r2SCAN+rVV10 predicts that HfSnF6 [P2/c] has a Hf-site Vzz of -12.8 ×10²¹ V/m², an asymmetry parameter η of the Hf EFG tensor of 0.15, an absolute value of eQV_zz/h at the hafnium nucleus of 1046 MHz, a highest ν_NQR(Hf) of 224 MHz, a Sn-site Vzz of -11.5 ×10²¹ V/m² and an asymmetry parameter η of the Sn EFG tensor of 0.26.